First-principles data

Crystal & Symmetry & Theory & Result \\
\hline
HfO$_{8}$Zr$_{3}$ & I$\bar{4}$2m & PBE0 & unit cell volume (24 atoms) 267.4 Å³ \\
BrGaH & Immm & PET-MAD-S 1.6 (machine-learned potential) & unit cell volume (Z = 4) 312.4 Å³; volume per atom 26.03 Å³ \\
CaLuSSe & R3m & BLYP & unit cell volume (hexagonal axes) 283.6 Å³; number of atoms in the cell 12 \\
Mo$_{2}$P & I4/mcm & DFT-HSE06 & cell volume 164.0 Å³; number of atoms in the cell 12 \\
C & C2/m & mBEEF & unit cell volume (12 atoms) 72.58 Å³ \\
SiSn & Imm2 & optB88-vdW & unit cell volume 337.6 Å³; number of formula units Z 6 \\
Ag$_{6}$AlIn & P4/mmm & SevenNet-l3i5 (machine-learned potential) & unit-cell volume 145.7 Å³; number of formula units Z 1 \\
PtSi$_{4}$Ti$_{3}$ & Pm & DFT-PBE & volume of the conventional unit cell (8 atoms) 119.4 Å³; volume per atom 14.93 Å³ \\
AlGa$_{3}$N$_{2}$Sb$_{2}$ & Cmm2 & DFT-r2SCAN & conventional cell volume 296.8 Å³; number of formula units Z 2; volume per atom 18.55 Å³ \\
AsBiCd$_{3}$ & Cmme & DFT-PBEsol & cell volume V (20 atoms) 548.5 Å³ \\
PRbSe$_{6}$ & Pca2$_{1}$ & LAK & unit cell volume 1008 Å³; number of atoms in the cell 32; volume per atom 31.50 Å³ \\
CaFLiO$_{4}$Ta$_{2}$ & P$\bar{6}$c2 & DFT-r2SCAN & conventional cell volume 638.8 Å³; number of formula units Z 6 \\
LaRhSn & P$\bar{6}$2m & r²SCAN+rVV10 & volume of the unit cell (9 atoms) 204.5 Å³ \\
InN$_{4}$Sc$_{3}$ & R$\bar{3}$m & PET-OMat-S (machine-learned potential) & cell volume (hexagonal axes) 285.6 Å³; number of formula units Z 3 \\
GeLaPt$_{2}$Si & P4/nmm & DFT-r2SCAN & unit cell volume 188.6 Å³; number of atoms in the cell 10; volume per atom 18.86 Å³ \\
Fe$_{3}$ScTi$_{2}$ & P4/mmm & DFT-r2SCAN & volume of the unit cell (6 atoms) 80.01 Å³ \\
W3MoS4O4 & Pm & optB88-vdW & cell volume (12 atoms) 178.7 Å³ \\
CaLi$_{2}$Sr$_{3}$ & P4/mmm & WC & unit-cell volume 232.3 Å³; number of formula units Z 1 \\
AgH$_{4}$MoNS$_{4}$ & I$\bar{4}$ & rVV10 & unit cell volume 366.4 Å³; number of formula units Z 2 \\
Cu$_{4}$Sb$_{10}$Sn & R3m & PET-OMat-S (machine-learned potential) & unit cell volume (hexagonal axes) 1479 Å³; number of atoms in the cell 45 \\
BaAg2Te2 & Pnma & DFT-r2SCAN & unit cell volume 607.4 Å³; number of formula units Z 4 \\
N$_{4}$NbO$_{4}$Ta$_{3}$ & Cm & LDA+U & unit cell volume 314.8 Å³; number of atoms in the cell 24 \\
ThScAu2InSn & P-4m2 & DFT-r2SCAN & unit cell volume 150.6 Å³; number of atoms in the cell 6; volume per atom 25.10 Å³ \\
Ca2Cu2Ag & Cmmm & DFT-r2SCAN & unit cell volume (10 atoms) 215.4 Å³ \\
Ba$_{2}$Br$_{6}$KTl & R3 & DFT-HSE06 & unit cell volume (hexagonal axes) 1309 Å³; number of formula units Z 3 \\
MgTlI3 & P21/m & r²SCAN+rVV10+SOC & volume of the conventional unit cell 367.5 Å³; number of atoms in the cell 10 \\
Ag$_{2}$AlGaSe$_{2}$Te$_{2}$ & C2 & PET-OMat-S+D3(BJ) (machine-learned potential) & conventional cell volume (16 atoms) 435.5 Å³ \\
SiO2 & Pm-3m & DFT-r2SCAN & conventional cell volume (Z = 24) 1688 Å³ \\
Al2InGaTe4 & I222 & PET-MAD-S 1.6 (machine-learned potential) & volume of the unit cell 472.9 Å³; number of formula units Z 2; volume per atom 29.56 Å³ \\
face-centered cubic Al & - & DFT-PBE & cell volume 65.60 Å³; number of atoms in the cell 4 \\
Ca2N2Br & C2/c & DFT-r2SCAN & cell volume V 362.4 Å³; number of atoms in the cell 20 \\
LiYO2 & P4/nmm & DFT-HSE06 & volume of the conventional unit cell (Z = 2) 98.27 Å³ \\